Sc12Cu6Ga in Im-3 was studied in r2SCAN, where its average volume per atom equals 19.7 Å^3/atom.
MoAlP in P4/nmm was studied in r2SCAN, where its average volume per atom equals 14.0 Å^3/atom.
RbCu2TaTe4 in Ama2 was studied in r2SCAN+rVV10, where its average volume per atom equals 30.9 Å^3/atom.
HfS (hafnium monosulfide) in P63/mmc was studied in r2SCAN, where its average volume per atom equals 16.9 Å^3/atom.
Within r2SCAN+rVV10, WBi in P63/m is found to have an average volume per atom of 26.3 Å^3/atom.
Ta4ZnC2S in P-6m2 was studied in HSE06, where its average volume per atom equals 13.9 Å^3/atom.
Within r2SCAN, Yb3TlN in Pm-3m is found to have an average volume per atom of 22.0 Å^3/atom.
Cs3Zn2PaO6 in P-3m1 was studied in r2SCAN, where its average volume per atom equals 21.6 Å^3/atom.